DFT results

PbHgCl6 (R-3) was studied in DFT-r2SCAN, where its conventional cell volume (hexagonal axes) equals 642.8 Å³ and its number of formula units Z equals 3.

Within r2SCAN+rVV10, NaB2O2N (Fmm2) is found to have a volume of the unit cell of 239.0 Å³ and a number of atoms in the cell of 24.